{"formula": "tetragonal NbPd7", "sg": "I4/mmm", "xc": "DFT (r2SCAN)", "reflectivity for light of wavelength 450 nm [%]": 63, "reflectivity for light of wavelength 550 nm [%]": 64, "reflectivity for light of wavelength 633 nm [%]": 67, "reflectivity for light of wavelength 650 nm [%]": 68}
{"formula": "orthorhombic Zr3ZnC", "sg": "Cmmm", "xc": "DFT (r2SCAN)", "reflectivity for light of wavelength 450 nm [%]": 45, "reflectivity for light of wavelength 550 nm [%]": 49, "reflectivity for light of wavelength 633 nm [%]": 53, "reflectivity for light of wavelength 650 nm [%]": 53}
{"formula": "CaNiCu2", "sg": "R-3m", "xc": "DFT (r2SCAN)", "reflectivity for light of wavelength 450 nm [%]": 57, "reflectivity for light of wavelength 550 nm [%]": 59, "reflectivity for light of wavelength 633 nm [%]": 58, "reflectivity for light of wavelength 650 nm [%]": 59}
{"formula": "hexagonal ScZr3", "sg": "P6_3/mmc", "xc": "DFT (r2SCAN)", "reflectivity for light of wavelength 450 nm [%]": 60, "reflectivity for light of wavelength 550 nm [%]": 63, "reflectivity for light of wavelength 633 nm [%]": 58, "reflectivity for light of wavelength 650 nm [%]": 58}
{"formula": "cubic BaSr3Cu", "sg": "Pm-3m", "xc": "DFT (r2SCAN)", "reflectivity for light of wavelength 450 nm [%]": 44, "reflectivity for light of wavelength 550 nm [%]": 70, "reflectivity for light of wavelength 633 nm [%]": 64, "reflectivity for light of wavelength 650 nm [%]": 62}
{"formula": "orthorhombic InGa3Sn2", "sg": "Cmcm", "xc": "DFT (r2SCAN)", "reflectivity for light of wavelength 450 nm [%]": 81, "reflectivity for light of wavelength 550 nm [%]": 80, "reflectivity for light of wavelength 633 nm [%]": 79, "reflectivity for light of wavelength 650 nm [%]": 80}
{"formula": "tetragonal MgHf3Pd12", "sg": "P4/mmm", "xc": "DFT (r2SCAN)", "reflectivity for light of wavelength 450 nm [%]": 64, "reflectivity for light of wavelength 550 nm [%]": 60, "reflectivity for light of wavelength 633 nm [%]": 56, "reflectivity for light of wavelength 650 nm [%]": 55}
{"formula": "tetragonal TiNbGe2Sb2", "sg": "P4mm", "xc": "DFT (r2SCAN)", "reflectivity for light of wavelength 450 nm [%]": 54, "reflectivity for light of wavelength 550 nm [%]": 53, "reflectivity for light of wavelength 633 nm [%]": 51, "reflectivity for light of wavelength 650 nm [%]": 50}
{"formula": "Ba2Au3Zn2", "sg": "Cmcm", "xc": "DFT (r2SCAN)", "reflectivity for light of wavelength 450 nm [%]": 52, "reflectivity for light of wavelength 550 nm [%]": 55, "reflectivity for light of wavelength 633 nm [%]": 60, "reflectivity for light of wavelength 650 nm [%]": 62}
{"formula": "monoclinic La2RhSn2", "sg": "C2/m", "xc": "DFT (r2SCAN)", "reflectivity for light of wavelength 450 nm [%]": 46, "reflectivity for light of wavelength 550 nm [%]": 48, "reflectivity for light of wavelength 633 nm [%]": 45, "reflectivity for light of wavelength 650 nm [%]": 45}
{"formula": "orthorhombic Zr3RuCu", "sg": "Cmcm", "xc": "DFT (r2SCAN)", "reflectivity for light of wavelength 450 nm [%]": 53, "reflectivity for light of wavelength 550 nm [%]": 56, "reflectivity for light of wavelength 633 nm [%]": 59, "reflectivity for light of wavelength 650 nm [%]": 59}
{"formula": "Heusler ErPd2In", "xc": "DFT (r2SCAN)", "reflectivity for light of wavelength 450 nm [%]": 21, "reflectivity for light of wavelength 550 nm [%]": 54, "reflectivity for light of wavelength 633 nm [%]": 72, "reflectivity for light of wavelength 650 nm [%]": 76}
{"formula": "cubic Zr2Co6C", "sg": "Fm-3m", "xc": "DFT (r2SCAN)", "reflectivity for light of wavelength 450 nm [%]": 59, "reflectivity for light of wavelength 550 nm [%]": 56, "reflectivity for light of wavelength 633 nm [%]": 57, "reflectivity for light of wavelength 650 nm [%]": 57}
{"formula": "monoclinic Sc3SnTe2", "sg": "C2/m", "xc": "r2SCAN+rVV10", "reflectivity for light of wavelength 450 nm [%]": 37, "reflectivity for light of wavelength 550 nm [%]": 38, "reflectivity for light of wavelength 633 nm [%]": 42, "reflectivity for light of wavelength 650 nm [%]": 43}
{"formula": "monoclinic Ag4ZnIn", "sg": "C2/m", "xc": "DFT (r2SCAN)", "reflectivity for light of wavelength 450 nm [%]": 66, "reflectivity for light of wavelength 550 nm [%]": 65, "reflectivity for light of wavelength 633 nm [%]": 78, "reflectivity for light of wavelength 650 nm [%]": 80}
{"formula": "Ca3Pd2Sb3", "sg": "Cmcm", "xc": "DFT (r2SCAN)", "reflectivity for light of wavelength 450 nm [%]": 43, "reflectivity for light of wavelength 550 nm [%]": 44, "reflectivity for light of wavelength 633 nm [%]": 42, "reflectivity for light of wavelength 650 nm [%]": 43}
{"formula": "hexagonal ScNi2In", "sg": "P6_3/mmc", "xc": "DFT (r2SCAN)", "reflectivity for light of wavelength 450 nm [%]": 45, "reflectivity for light of wavelength 550 nm [%]": 39, "reflectivity for light of wavelength 633 nm [%]": 52, "reflectivity for light of wavelength 650 nm [%]": 54}
{"formula": "monoclinic Y2Pt2Ge", "sg": "C2/c", "xc": "DFT (r2SCAN)", "reflectivity for light of wavelength 450 nm [%]": 41, "reflectivity for light of wavelength 550 nm [%]": 52, "reflectivity for light of wavelength 633 nm [%]": 52, "reflectivity for light of wavelength 650 nm [%]": 53}
{"formula": "monoclinic Ba3Rh2In4", "sg": "C2/m", "xc": "DFT (r2SCAN)", "reflectivity for light of wavelength 450 nm [%]": 45, "reflectivity for light of wavelength 550 nm [%]": 52, "reflectivity for light of wavelength 633 nm [%]": 53, "reflectivity for light of wavelength 650 nm [%]": 53}
{"formula": "orthorhombic Sc2RuCuGa4", "sg": "Amm2", "xc": "DFT (r2SCAN)", "reflectivity for light of wavelength 450 nm [%]": 50, "reflectivity for light of wavelength 550 nm [%]": 50, "reflectivity for light of wavelength 633 nm [%]": 55, "reflectivity for light of wavelength 650 nm [%]": 55}
{"formula": "Mg3Cu4Al2", "sg": "C2/m", "xc": "DFT (r2SCAN)", "reflectivity for light of wavelength 450 nm [%]": 67, "reflectivity for light of wavelength 550 nm [%]": 70, "reflectivity for light of wavelength 633 nm [%]": 70, "reflectivity for light of wavelength 650 nm [%]": 70}
{"formula": "rhombohedral SrAgAuIn", "sg": "R3m", "xc": "DFT (r2SCAN)", "reflectivity for light of wavelength 450 nm [%]": 42, "reflectivity for light of wavelength 550 nm [%]": 65, "reflectivity for light of wavelength 633 nm [%]": 71, "reflectivity for light of wavelength 650 nm [%]": 72}
{"formula": "tetragonal Mg2InBi2", "sg": "P4/mbm", "xc": "r2SCAN+rVV10", "reflectivity for light of wavelength 450 nm [%]": 69, "reflectivity for light of wavelength 550 nm [%]": 71, "reflectivity for light of wavelength 633 nm [%]": 67, "reflectivity for light of wavelength 650 nm [%]": 66}
{"formula": "monoclinic Ca2Rh2Si", "sg": "C2/c", "xc": "DFT (r2SCAN)", "reflectivity for light of wavelength 450 nm [%]": 49, "reflectivity for light of wavelength 550 nm [%]": 51, "reflectivity for light of wavelength 633 nm [%]": 50, "reflectivity for light of wavelength 650 nm [%]": 49}